Calculated properties

With r²SCAN+rVV10, we obtain for In3AgTeSe4 in P1 a cell volume of 262.7 Å³ and a number of atoms in the cell of 9.

With GGA-PBEsol, we obtain for Cu5Rh4 in I4/mmm a conventional cell volume (18 atoms) of 224.4 Å³.